Computed values

yttrium lutetium chromium oxide (YLuCr2O8) in I-4m2, ferromagnetic / GGA-PBEsol / density of states within about 0.4 eV of the Fermi energy: 0.413 states/eV per atom / spin polarisation of the electronic states near the Fermi level: 93.29 % / maximum atom-resolved spin moment: 0.902 μ_B
ZrNiCu in Cmcm / r2SCAN meta-GGA / Ni quadrupolar coupling magnitude: 10.2 MHz / highest Ni NQR frequency: 5.40 MHz / electric field gradient Vzz at Cu: 5.35 ×10²¹ V/m² / EFG asymmetry parameter η at the Cu site: 0.19 / Cu quadrupolar coupling magnitude: 28.5 MHz / highest Cu NQR frequency: 14.3 MHz
Pb4SSeTe2 in R3m / GGA-PBEsol / bulk modulus B0: 50 GPa
silver iron chloride (AgFeCl3) in C2/m / r²SCAN+U+rVV10 / magnetic moment: 0.0 μ_B/atom